Calculated properties

crystal; symmetry; theory; result
HgCa2O2I2; C2/m, no. 12; DFT-PBEsol; "unit cell volume (Z = 2) 325.7 Å³; volume per atom 23.26 Å³"
MgIn5S8; R-3m; DFT (r2SCAN); "cell volume V (hexagonal axes) 973.1 Å³; number of atoms in the cell 42; volume per atom 23.17 Å³"
ScMn3Mg2S8; C2/m, no. 12; DFT (r2SCAN); "volume of the unit cell (28 atoms) 558.3 Å³; volume per atom 19.94 Å³"
ordered K1.5Rb0.5Se0.5Te0.5; R3m, no. 160; DFT (r2SCAN); "volume of the unit cell (hexagonal axes) 775.5 Å³; number of atoms in the cell 18; volume per atom 43.08 Å³"
ScZnTlCl6; P-31c, no. 163; r²SCAN+rVV10; "volume of the unit cell 494.6 Å³; number of formula units Z 2"
Nb2W3; I4/mmm; DFT (r2SCAN); "volume of the unit cell 166.2 Å³; number of formula units Z 2"
Co2VGa; Fm-3m; optB86b-vdW; "cell volume V (16 atoms) 187.0 Å³; volume per atom 11.69 Å³"
Ti2N2O; Cmc2_1, no. 36; DFT (r2SCAN); "volume of the conventional unit cell 327.1 Å³; number of formula units Z 4"
ordered MgS0.25Se0.5Te0.25; Fmm2, no. 42; N12; "unit-cell volume (32 atoms) 840.2 Å³; volume per atom 26.26 Å³"
In3NiAg12; P4/mmm, no. 123; DFT-PBEsol; "cell volume 272.8 Å³; number of formula units Z 1"
Zr6BSnSi; P-6, no. 174; revPBE; unit cell volume (9 atoms) 180.9 Å³
V6Cu11O26; P-1, no. 2; r²SCAN+U; "unit cell volume 493.2 Å³; number of formula units Z 1"
MnFe3Te4; P-42m; DFT-PBEsol; "cell volume V 181.5 Å³; number of formula units Z 1"
NbO2F; Ima2, no. 46; DFT (r2SCAN); "unit-cell volume 239.4 Å³; number of atoms in the cell 16; volume per atom 14.96 Å³"
SnAlZr3Hf3; R-3, no. 148; DFT (r2SCAN); "unit cell volume (hexagonal axes) 1028 Å³; number of formula units Z 6"
Sc2CoIn; P4/mmm; r²SCAN+rVV10; "unit cell volume 75.52 Å³; number of formula units Z 1; volume per atom 18.88 Å³"